r2SCAN meta-GGA predicts that Ag3Bi3SnS8 (R-3m) has a splitting of the top two valence bands of 0.09 eV.